Calculated properties

- crystalline TaZrN$_2$/amorphous HfSiO$_4$ interface: r²SCAN (remark: a learned potential made the glass; this method failed its lab check) Φ$_m$,eff 4.497 eV
- crystalline Ti$_3$W/amorphous HfSiO$_4$ interface, with 2 interfacial O atoms per nm²: r²SCAN (remark: a learned potential made the glass; this method failed its lab check) Φ$_m$,eff 3.953 eV
- crystalline Zr/amorphous ZrO$_2$ interface, with 7 interfacial O atoms per nm²: r²SCAN (remark: a learned potential made the glass; this method failed its lab check) Φ$_m$,eff 3.492 eV
- Nb3Ba on amorphous ZrO2: r²SCAN (remark: a learned potential made the glass; this method failed a lab check: effective work function on HfO₂) Φ$_m$,eff 3.555 eV
- Nb3Zr on amorphous HfSiO4: r²SCAN (remark: a learned potential made the glass; this method failed a lab check: effective work function on HfO₂) Φ$_m$,eff 3.967 eV
- Hf$_3$Sn/amorphous Al$_2$O$_3$ interface: r²SCAN (remark: a learned potential made the glass; this method failed a lab check: effective work function on HfO₂) Φ$_m$,eff 3.692 eV
- crystalline MoNbC$_2$/amorphous HfO$_2$ interface, with 7 interfacial O atoms per nm²: r²SCAN (remark: a learned potential made the glass; this method failed its lab check) Φ$_m$,eff 4.548 eV
- MnSi$_3$/amorphous HfO$_2$ interface: r²SCAN (remark: a learned potential made the glass; this method failed a lab check: effective work function on HfO₂) Φ$_m$,eff 3.854 eV
- Tl$_3$Y/amorphous SiO$_2$ interface: r²SCAN (remark: a learned potential made the glass) Φ$_m$,eff 3.739 eV, vacuum work function of the electrode cleaved from the insulator 3.587 eV, unrelaxed W$_{sep}$ 0.504 J/m2
- Re3Zr on amorphous HfO2: r²SCAN (remark: a learned potential made the glass; this method failed a lab check: effective work function on HfO₂) Φ$_m$,eff 3.723 eV
- Ba3Al on amorphous Al2O3: r²SCAN (remark: a learned potential made the glass; this method failed a lab check: effective work function on HfO₂) Φ$_m$,eff 3.258 eV
- largely disordered Au$_3$Lu/amorphous Al$_2$O$_3$ interface, with 4.5 interfacial O atoms per nm²: r²SCAN (remark: a learned potential made the glass; this method failed its lab check) Φ$_m$,eff 4.506 eV
- Pd$_3$Lu/amorphous SiO$_2$ interface: r²SCAN (remark: a learned potential made the glass) Φ$_m$,eff 4.14 eV, vacuum work function of the electrode cleaved from the insulator 3.95 eV, unrelaxed W$_{sep}$ 0.984 J/m2
- largely disordered Be$_3$Al/amorphous HfO$_2$ interface: r²SCAN (remark: a learned potential made the glass; this method failed its lab check) Φ$_m$,eff 3.529 eV
- crystalline Ta$_3$Lu/amorphous ZrO$_2$ interface: r²SCAN (remark: a learned potential made the glass; this method failed its lab check) Φ$_m$,eff 3.562 eV
- largely disordered Tl3Cr on amorphous HfO2 with 2 O/nm² between them: r²SCAN (remark: a learned potential made the glass; this method failed its lab check) Φ$_m$,eff 4.467 eV
- crystalline W$_3$TiN$_4$/amorphous Al$_2$O$_3$ interface, with 4.5 interfacial O atoms per nm²: r²SCAN (remark: a learned potential made the glass; this method failed its lab check) Φ$_m$,eff 4.655 eV
- largely disordered CdHf/amorphous ZrO$_2$ interface, with 2 interfacial O atoms per nm²: r²SCAN (remark: a learned potential made the glass; this method failed its lab check) Φ$_m$,eff 3.527 eV
- Hf$_3$V/amorphous HfO$_2$ interface: r²SCAN (remark: a learned potential made the glass; this method failed a lab check: effective work function on HfO₂) Φ$_m$,eff 3.53 eV
- largely disordered Ti$_3$Pb/amorphous HfO$_2$ interface: r²SCAN (remark: a learned potential made the glass; this method failed its lab check) Φ$_m$,eff 3.671 eV
- HfPt/amorphous ZrO$_2$ interface: r²SCAN (remark: a learned potential made the glass; this method failed a lab check: effective work function on HfO₂) Φ$_m$,eff 3.75 eV
- largely disordered Ca3Mo on amorphous HfO2 with 4.5 O/nm² between them: r²SCAN (remark: a learned potential made the glass; this method failed its lab check) Φ$_m$,eff 3.345 eV
- crystalline Ru$_3$Os/amorphous Al$_2$O$_3$ interface, with 4.5 interfacial O atoms per nm²: r²SCAN (remark: a learned potential made the glass; this method failed its lab check) Φ$_m$,eff 5.368 eV
- largely disordered AgLa/amorphous Al$_2$O$_3$ interface, with 2 interfacial O atoms per nm²: r²SCAN (remark: a learned potential made the glass; this method failed its lab check) Φ$_m$,eff 2.956 eV
- AuMo on amorphous SiO2: r²SCAN (remark: a learned potential made the glass) Φ$_m$,eff 4.25 eV, vacuum work function of the electrode cleaved from the insulator 4.61 eV, unrelaxed W$_{sep}$ 0.214 J/m2
- crystalline TiW/amorphous ZrO$_2$ interface, with 4.5 interfacial O atoms per nm²: r²SCAN (remark: a learned potential made the glass; this method failed its lab check) Φ$_m$,eff 3.762 eV
- IrSn/amorphous HfO$_2$ interface: r²SCAN (remark: a learned potential made the glass; this method failed a lab check: effective work function on HfO₂) Φ$_m$,eff 4.398 eV